Task: estimate the hybrid DFT (HSE06) result for CuScSnS3 (Cmcm).
Answer: calculated band gap Eg 1.6 eV

Task: estimate the hybrid DFT (HSE06) result for CsAgPaTe4 (P21/m).
Answer: calculated band gap Eg 0.0 eV

Task: estimate the hybrid DFT (HSE06) result for Sc3In3Ga2N8 (P2/m).
Answer: calculated band gap Eg 2.4 eV

Task: estimate the DFT (r2SCAN) result for Sc2GeTe (P63/mmc) (no spin).
Answer: calculated band gap Eg 0.0 eV

Q: What does DFT (r2SCAN) give for V3CSb (Cmcm)?
A: The calculated band gap Eg is 0.0 eV.

Q: What does DFT (PBEsol) give for Zr2ZnIn (P4/mmm)?
A: The calculated band gap Eg is 0.0 eV.

Task: estimate the hybrid DFT (HSE06) result for Tl2FeHfO6 (R3).
Answer: calculated band gap Eg 0.2 eV

Task: estimate the hybrid DFT (HSE06) result for Ta4WRu3 (I4/mmm).
Answer: calculated band gap Eg 0.0 eV

Task: estimate the HSE12 result for Ti3Ag5 (Amm2).
Answer: calculated band gap Eg 0.0 eV

Q: What does HISS+SOC give for HfNiSi2 (Pmn21)?
A: The calculated band gap Eg is 0.0 eV.

Q: What does hybrid DFT (HSE06) give for CuAgSi2N2O2 (Pm)?
A: The calculated band gap Eg is 2.3 eV.

Q: What does r2SCAN+rVV10 give for Tl2Cu2UTe4 (C2/m)?
A: The calculated band gap Eg is 0.0 eV.

Task: estimate the hybrid DFT (HSE06) result for C8H10CdK2N2 (C2/c).
Answer: calculated band gap Eg 6.2 eV

Task: estimate the CAM-B3LYP result for CS2 (Cmce) (biaxial ε∥ = -1.6%, (001) plane).
Answer: calculated band gap Eg 7.1 eV

Task: estimate the DFT (r2SCAN) result for CaInGaTe2S2 (P1).
Answer: calculated band gap Eg 2.4 eV

Q: What does hybrid DFT (HSE06) give for Na5AgF6 (C2/m)?
A: The calculated band gap Eg is 4.8 eV.